Al<sub>3</sub>Ti<sub>5</sub> [I4/mcm, #140], cell parameters taken from Zr<sub>5</sub>Al<sub>3</sub>
functional: GGA-PBEsol
remark: doubtful: the average over energy may be far from the value at the Fermi level itself, and can even change the other way
average DOS within approximately ±0.4 eV of the Fermi level: 1.313 states/eV per atom

SnZrS<sub>2</sub>Te<sub>2</sub> [P3m1, #156], substitutional Bi impurity at the Sn site (BiSn) (next to 6 S), on 1 of 8 sublattice sites
functional: HSE06+D3(BJ)
average DOS within approximately ±0.4 eV of the Fermi level: 0.185 states/eV per atom

In<sub>2</sub>Au<sub>2</sub>Pd<sub>3</sub> [R-3m, #166], substitutional Hg impurity at the Au site (HgAu), on 1 of 8 sublattice sites
functional: HSE
average DOS within approximately ±0.4 eV of the Fermi level: 0.276 states/eV per atom

In<sub>2</sub>B<sub>4</sub>PSb<sub>5</sub> [P3m1, #156]
functional: GGA-PBEsol
average DOS within approximately ±0.4 eV of the Fermi level: 0.323 states/eV per atom

Sn<sub>2</sub>Fe [I4/mcm, #140]
functional: BEEF-vdW
remark: not the ground state
average DOS within approximately ±0.4 eV of the Fermi level: 0.639 states/eV per atom
spin polarisation near the Fermi level: -27.10 %
maximum site-projected spin moment: 1.935 Bohr magnetons
experimental value: ordered moment 1.6 μB (tetragonal, for Fe, neutron diffraction)

NiCr [P4/mmm, #123]
functional: LDA
average DOS within approximately ±0.4 eV of the Fermi level: 1.243 states/eV per atom
maximum site-projected spin moment: 0.290 Bohr magnetons
magnetocrystalline anisotropy energy (positive for an easy axis): 0.002 meV per atom
magneto-crystalline anisotropy energy (MAE) per volume (positive values favour an easy axis): 0.030 MJ/m³
μ<sub>orb</sub> of the most magnetic element: -0.001 Bohr magnetons

TiZrHfTe<sub>6</sub> [P312, #149]
functional: rVV10
average DOS within approximately ±0.4 eV of the Fermi level: 0.482 states/eV per atom
highest Γ-point phonon frequency of the simulation cell: 212.9 1/cm

Ga<sub>3</sub>FeLa<sub>3</sub>Ge<sub>2</sub> [P31m, #157]
functional: r²SCAN
average DOS within approximately ±0.4 eV of the Fermi level: 0.453 states/eV per atom

Ni<sub>5</sub>ZrSi [P4/mmm, #123], neutral native Si interstitial (Si<sub>i</sub>), 28 atoms per supercell
functional: LDA
average DOS within approximately ±0.4 eV of the Fermi level: 0.455 states/eV per atom

β1-AlCu<sub>3</sub>, substitutional Au impurity at the Cu site (AuCu) (next to 8 Cu), on 1 of 24 sublattice sites
functional: r2SCAN+SOC
average DOS within approximately ±0.4 eV of the Fermi level: 0.264 states/eV per atom

MoRu2Si [P4/mmm], neutral Mo vacancy, 32-atom cell
functional: r2SCAN+SOC
average DOS within approximately ±0.4 eV of the Fermi level: 0.565 states/eV per atom

ScY<sub>3</sub>Ca<sub>4</sub>Te<sub>8</sub> [R-3m, #166], substitutional Ta impurity at the Y site (TaY), on 1 of 6 sublattice sites
functional: r2SCAN+SOC
average DOS within approximately ±0.4 eV of the Fermi level: 0.377 states/eV per atom

NiTaO4 [I-4m2]
functional: r2SCAN+rVV10
remark: doubtful: a missing or small moment may come from starting with too little spin, or none
average DOS within approximately ±0.4 eV of the Fermi level: 0.244 states/eV per atom

Al<sub>2</sub>HfSc<sub>9</sub> [P4/mmm, #123], neutral Al vacancy (VAl), 24 atoms per supercell
functional: GGA-PBEsol
average DOS within approximately ±0.4 eV of the Fermi level: 1.490 states/eV per atom

IrTiGe [Pnma, #62], neutral interstitial H atom (H<sub>i</sub>), 24 atoms per supercell
functional: r2SCAN+rVV10
average DOS within approximately ±0.4 eV of the Fermi level: 0.598 states/eV per atom

Zr3Pd4Ge2Si2 [C2/m]
functional: HSE
average DOS within approximately ±0.4 eV of the Fermi level: 0.252 states/eV per atom